Cu$_3$PtAg$_4$ [C2/m] by DFT-PBEsol -> cell volume 233.1 Å³, number of atoms in the cell 16
Ca$_2$BaAs$_2$ [P$\bar{3}$m1] by PET-OMAD-S (machine-learned potential) -> cell volume V 159.6 Å³, number of formula units Z 1
Sc$_{31}$BaSe$_{32}$ [P4/mmm] by DFT-r2SCAN -> unit-cell volume (64 atoms) 1331 Å³
CoIr$_2$Sc$_3$ [Cmmm] by DFT-PBEsol -> conventional cell volume 377.5 Å³, number of atoms in the cell 24
rock-salt cadmium selenide by DFT-HSE06 -> cell volume V 183.9 Å³, number of formula units Z 4, volume per atom 22.99 Å³
Pt$_3$Zr$_5$O [P6$_3$/mcm] by DFT-r2SCAN -> conventional cell volume 314.1 Å³, number of atoms in the cell 18
FeLaSrLiO$_6$ [F$\bar{4}$3m] by r2SCAN+U -> volume of the conventional unit cell (40 atoms) 448.4 Å³
Mo$_2$ZnCdN$_4$ [P$\bar{3}$m1] by DFT-r2SCAN -> unit-cell volume 83.92 Å³, number of formula units Z 1, volume per atom 10.49 Å³
Cd3Fe9O16 [Pm] by r2SCAN+U -> unit cell volume (Z = 1) 325.9 Å³
Sb$_4$Se$_3$Te$_3$ [Cm] by PBE+D3(BJ) -> volume of the unit cell 576.5 Å³, number of formula units Z 2, volume per atom 28.82 Å³
VTi [Pm$\bar{3}$m] by PET-MAD-S 1.6 (machine-learned potential) -> volume of the conventional unit cell (Z = 1) 30.37 Å³
Pb$_2$In$_8$AsP$_3$ [Pm] by vdW-DF2 -> cell volume 425.5 Å³, number of formula units Z 1
CrB-type GaSc by PET-OMat-S (machine-learned potential) -> cell volume V (8 atoms) 161.6 Å³
Cr4PdGaS8 [F-43m] by PET-OMat-S (machine-learned potential) -> unit cell volume (Z = 4) 1007 Å³
Sc4IrCo [P4/mmm] by MACE-MPA-0 (machine-learned potential) -> unit cell volume (6 atoms) 117.8 Å³, volume per atom 19.64 Å³
Au$_5$Cu$_3$Sc$_2$Ca$_6$ [I4mm] by SevenNet-0 (machine-learned potential) -> unit cell volume (Z = 2) 715.7 Å³